When rhombohedral IrLiO2 (#166) is calculated with MACE-MPA-0 (machine-learned potential), the volume of the conventional unit cell (hexagonal axes, Z = 3) is 121.6 Å³.
When monoclinic Al2GaInS6 (#8) is calculated with MACE-MPA-0 (machine-learned potential), the volume of the unit cell is 414.5 Å³ and the number of formula units Z is 2.